First-principles data

LaCa$_3$ in P4/nmm, tetragonal
functional: r²SCAN
energy above hull: 9 meV/atom
cohesive energy: 2.54 eV/atom
states at Fermi level: 1.06 per eV per atom
unenhanced Sommerfeld coefficient: 10.00 mJ/(mol K²)
density: 2.56 g/cm³

Sr2Ni3PtSn4 in P-4m2
functional: r²SCAN
energy above hull: 42 meV/atom
cohesive energy: 4.13 eV/atom
states at Fermi level: 0.52 per eV per atom
unenhanced Sommerfeld coefficient: 12.1 mJ/(mol K²)
density: 7.96 g/cm³
formation energy with spin-orbit coupling: -0.497 eV/atom

TiGa3 in Pm-3m
functional: r²SCAN
energy above hull: 72 meV/atom
cohesive energy: 3.63 eV/atom
states at Fermi level: 0.56 per eV per atom
unenhanced Sommerfeld coefficient: 5.32 mJ/(mol K²)
density: 6.92 g/cm³
observed: TiGa3 (tetragonal, I4/mmm): Sommerfeld coefficient 3.6 mJ/(mol K²)

FePO$_4$F in C2/c, monoclinic
functional: r2SCAN+U
energy above hull: 144 meV/atom
states at Fermi level: 0.25 per eV per atom
unenhanced Sommerfeld coefficient: 4.20 mJ/(mol K²)
density: 3.31 g/cm³